r2SCAN+U gives BaEr2CoO5 (space group Immm) a Ba 5p electron count per atom (filled states) of 5.9, a normalized first moment of the occupied Ba 5p projected density of states about the VBM of -12.27 eV, an Er 5d electron count per atom (filled states) of 1.3, a normalized first moment of the occupied Er 5d projected density of states about the VBM of -3.45 eV, a Co 3d electron count per atom (filled states) of 7.2 and a normalized first moment of the occupied Co 3d projected density of states about the VBM of -2.88 eV.

r2SCAN+rVV10 predicts that AgV4S8 (space group Pm, no. 6) (remark: metallic, and in good metals electrons carry most of the heat) has a Pugh's ratio B/G of 1.82, a longitudinal sound velocity of 4.83 km s⁻¹, a vt of 2.72 km s⁻¹, a vm of 3.02 km s⁻¹, a Debye temperature (ΘD) of 345 K and a theoretical minimum κL of 0.84 W m-1 K-1.

r2SCAN+rVV10 predicts that Ga2TeSe2 (space group I41md) (at 600 K) has a frequency at 50% cumulative lattice thermal conductivity for 100 nm grains of 32 1/cm and a frequency at 90% cumulative lattice thermal conductivity for 100 nm grains of 128 1/cm.

HSE03 predicts that Nb3Ru6Ti2Al (space group Immm, no. 71) has an average volume per atom of 14.7 Å³ per atom.